Calculated properties

GeO (Imm2) by r2SCAN+rVV10 → m*h,b 0.63 m_e, hole effective mass along the c axis 2.0 m_e, m*h,a 4.5 m_e